DFT results

Formula, Theory, Remark, Result
"PbZr0.5Hf0.5O3/BaSnO3 interface, pseudomorphic on BaSnO3(001)", a dielectric-dependent hybrid+SOC, this method failed a lab check: barrier for electrons, band offset CBM(BaSnO3) − CBM(PbZr0.5Hf0.5O3) -1.58 eV
"AlGaP (Al content 81.25%)/Al0.625Ga0.375As0.0625P0.9375 interface, pseudomorphic on GaP(110)", HSE06+SOC, -, band offset CBM(Al0.625Ga0.375As0.0625P0.9375) − CBM(Al0.8125Ga0.1875P) 0.107 eV; band offset VBM(Al0.8125Ga0.1875P) − VBM(Al0.625Ga0.375As0.0625P0.9375) -0.179 eV; calculated energy gap of Al0.8125Ga0.1875P 2.195 eV; calculated energy gap of Al0.625Ga0.375As0.0625P0.9375 2.123 eV